First-principles data

## Hf8AgZn3 (P4/mmm)
r²SCAN results
states at Fermi level with spin-orbit coupling: 0.61 per eV per atom

## TiTaFeCo (F-43m)
HSE results
remark: doubtful
net magnetic moment: 0.46 μB per atom

## Cu(001) on ZrO2(101) (tetragonal zirconia structure)
r2SCAN+rVV10 results
spacing: 1.75 Å

## K3NdV2O8 (P2_1/m)
r²SCAN results
remark: 4f levels left out
energy above hull: 0.0 meV/atom
density: 3.69 g/cm³

## VCd3 (Pm-3m)
MS0 results
remark: doubtful: the cell isn't fully relaxed
volume: 19.2 Å³ per atom

## GaSnAsO6 (P-31c)
r²SCAN results
energy above hull: 31 meV/atom
cohesive energy: 4.58 eV/atom
density: 6.51 g/cm³
formation energy with spin-orbit coupling: -1.688 eV/atom

## Li4(BH4)(NH2)3 (I213)
r²SCAN results
electronic permittivity: 2.54
ionic permittivity: 3.15
refractive index: 1.59
birefringence: 0.000
reflectance below the gap: 0.052
electronic polarisability: 11.6 Å³ per formula unit

## Ca2In6Sn (P-3m1)
r²SCAN results
remark: elastically unstable
density: 5.97 g/cm³

## Eu(SH)Br (P6_3mc)
r2SCAN+rVV10 results
hole mass (in the ab plane): 28 m_e

## proustite silver orthothioarsenite, CB electrons
HSE06 + SOC results
Seebeck coefficient at 300 K (doping 1e+18 per cm³): -508 μV/K
Seebeck coefficient at 300 K (doping 1e+19 per cm³): -313 μV/K
Seebeck coefficient at 300 K (doping 1e+20 per cm³): -148 μV/K
Seebeck coefficient at 300 K (doping 1e+21 per cm³): -48 μV/K

## La2MgCoTe (P4/mmm)
r2SCAN+rVV10 results
wavelength (dip in reflectance): 580 nm
reflectance (dip in reflectance): 35 %

## C5H11F3N2 (P-1)
r2SCAN+rVV10 results
mean Bader charge (C): 0.49 e
mean Bader charge (H): 0.24 e
mean Bader charge (N): -1.34 e
mean Bader charge (F): -0.80 e